Th3P4-type Nd<sub>3</sub>Te<sub>4</sub> by HSE06 (remark: 4f levels left out) => computed band-gap energy 0.0 eV
Ca3MgNb2O9 (P21/c) by r²SCAN + spin-orbit coupling => spin-splitting energy ΔE (VB) 0.00 meV, valence-band linear Rashba/Dresselhaus spin-splitting coefficient 0.00 eV Å, CB spin splitting 0.00 meV, conduction-band spin-splitting coefficient α 0.00 eV Å
ZnCaBaP<sub>2</sub>(011) (#36) by r²SCAN+rVV10 (remark: may be polar) => γ<sub>surf</sub> 0.9 J m-2
Mn<sub>3</sub>TcPo<sub>4</sub> (#50) by r²SCAN+rVV10 => bulk modulus B 19 GPa
Cs<sub>3</sub>AtO<sub>4</sub> (#44) by r²SCAN+rVV10 => effective mass of electrons 1.30 mₑ
K<sub>2</sub>SHI (#11) by r²SCAN+rVV10 => electron mass 6° off the [10−1] direction 0.37 mₑ, m<sub>e</sub>* along b 0.38 mₑ, electron mass 11° off the [101] direction 0.39 mₑ
Mg2YWO6 (R3) by SevenNet-0 (machine-learned potential) (remark: without LO-TO splitting) => highest-frequency Γ mode without LO–TO splitting 712 cm^-1
Ti<sub>5</sub>Te<sub>4</sub> (#87), Ti-site Pt (Pt<sub>Ti</sub>) (12-fold site), substituted fraction x = 1/15 by SOGGA (remark: doubtful: it includes the strain energy of another functional's geometry) => energy of substitution 0.2 eV